Simulation summary

LaHfSbO6 [P312, no. 149] / r²SCAN / highest lattice vibrational frequency: 683 cm⁻¹ / maximum ωLO(Γ): 683 cm⁻¹ / phonon band center: 347 cm⁻¹ / Debye temperature from the first moment of the phonon density of states: 665 K / width of the largest phonon bandgap: 56 cm⁻¹ / energy of zero-point lattice vibrations: 64.5 meV/atom